Simulation summary

crystal & theory & remark & result \\
\hline
R-3m Bi(0001) on P-3m1 SrMg2As2(0001) & r2SCAN+rVV10 & this method failed a lab check: work of separation & work of separation per unit area 0.458 J m⁻² \\
hexagonal NbAu2 (11-20)/cubic GaN (110) interface & r2SCAN+rVV10 & this method failed a lab check: work of separation & work of separation per unit area 2.38 J m⁻² \\
cubic ZnS (100)/tetragonal Sr2TiO4 (001) interface & r2SCAN+rVV10 & - & work of separation per unit area 1.15 J m⁻²; d_min (film–substrate) 1.92 angstrom; dipole-induced potential shift at the interface 2.67 eV \\
loellingite FeAs2 (101)/orthorhombic Ba3P4 (110) interface & r2SCAN+rVV10 & - & work of separation per unit area 1.13 J m⁻²; d_min (film–substrate) 2.27 angstrom \\
rhombohedral SrZrN2 (10-14)/pyrochlore Gd2Sn2O7 (110) interface & r2SCAN+rVV10 & - & work of separation per unit area 1.54 J m⁻²; d_min (film–substrate) 2.04 angstrom \\
hexagonal LaCu2 (10-10)/tetragonal AlInAs2 (100) [zincblende (110)] interface & r2SCAN+rVV10 & this method failed a lab check: work of separation & work of separation per unit area 1.95 J m⁻² \\
cubic ScNiSb (100)/cubic GaSb (100) interface, fit 2 & r2SCAN+rVV10 & - & work of separation per unit area 2.17 J m⁻²; d_min (film–substrate) 2.54 angstrom; dipole-induced potential shift at the interface -0.553 eV \\
monoclinic Cu6Sn5 (001)/trigonal PtSe2 (0001) interface & r2SCAN+rVV10 & - & work of separation per unit area 0.774 J m⁻²; d_min (film–substrate) 2.31 angstrom; ΔΦ (Cu6Sn5 relative to PtSe2) -0.466 eV \\
B2 SmRh (100)/body-centered cubic Mo (100) interface & r2SCAN+rVV10 & - & work of separation per unit area 4.50 J m⁻²; d_min (film–substrate) 2.47 angstrom; ΔΦ (SmRh relative to Mo) 0.232 eV \\
body-centered cubic Nb (110)/C-type Lu2O3 (110) interface & r2SCAN+rVV10 & this method failed a lab check: work of separation & work of separation per unit area 1.71 J m⁻² \\
hexagonal Ru (0001)/cubic Ir (111) interface & r2SCAN+rVV10 & - & work of separation per unit area 6.31 J m⁻²; d_min (film–substrate) 2.66 angstrom; ΔΦ (Ru relative to Ir) -0.512 eV \\
orthorhombic Bi2MoO6 (100)/cubic ZnS (100) interface & r2SCAN+rVV10 & - & work of separation per unit area 1.07 J m⁻²; d_min (film–substrate) 1.95 angstrom; dipole-induced potential shift at the interface -1.32 eV \\
rhombohedral MoS2 (0001)/orthorhombic AlInN2 (010) [wurtzite (10-10)] interface & r2SCAN+rVV10 & - & work of separation per unit area 0.69 J m⁻²; d_min (film–substrate) 2.77 angstrom; dipole-induced potential shift at the interface -0.15 eV \\
cubic CaO (100)/cubic Ge (110) interface, fit 2 & r2SCAN+rVV10 & - & work of separation per unit area 0.642 J m⁻²; d_min (film–substrate) 1.88 angstrom; dipole-induced potential shift at the interface -1.96 eV \\
cubic NiAl (110)/cubic La2O3 (110) interface & r2SCAN+rVV10 & this method failed a lab check: work of separation & work of separation per unit area 1.47 J m⁻² \\
Pnma Pt2Ge3(100) on Pm-3m PrHg(110) & r2SCAN+rVV10 & - & work of separation per unit area 2.41 J m⁻²; d_min (film–substrate) 2.64 angstrom; ΔΦ (Pt2Ge3 relative to PrHg) 1.41 eV \\
orthorhombic ScSi (010)/hexagonal NiAs (10-11) interface & r2SCAN+rVV10 & - & work of separation per unit area 3.25 J m⁻²; d_min (film–substrate) 2.17 angstrom; ΔΦ (ScSi relative to NiAs) -2.09 eV \\
pyrite CoS2 (100)/monoclinic InGa3N4 (010) [wurtzite (11-20)] interface & r2SCAN+rVV10 & this method failed a lab check: work of separation & work of separation per unit area 1.63 J m⁻² \\
cubic BaO (100)/sodalite-type Ca4Al6O13 (100) interface & r2SCAN+rVV10 & - & work of separation per unit area 1.29 J m⁻²; d_min (film–substrate) 1.76 angstrom; dipole-induced potential shift at the interface -0.447 eV \\
cubic TiC (100)/cubic SnF3 (100) interface & r2SCAN+rVV10 & this method failed a lab check: work of separation & work of separation per unit area 1.17 J m⁻² \\
face-centered cubic Au (111)/trigonal BaSb2O6 (10-11) interface & r2SCAN+rVV10 & this method failed a lab check: work of separation & work of separation per unit area 0.74 J m⁻² \\
tetragonal Nb5Si3 (100)/cubic NaF (100) interface & r2SCAN+rVV10 & this method failed a lab check: work of separation & work of separation per unit area 0.719 J m⁻² \\
L12 ScRh3 (110)/orthorhombic Sb2S3 (100) interface & r2SCAN+rVV10 & this method failed a lab check: work of separation & work of separation per unit area 2.64 J m⁻² \\
orthorhombic InS (010)/cubic GaAs (110) interface & r2SCAN+rVV10 & - & work of separation per unit area 1.04 J m⁻²; d_min (film–substrate) 2.27 angstrom; dipole-induced potential shift at the interface 1.23 eV \\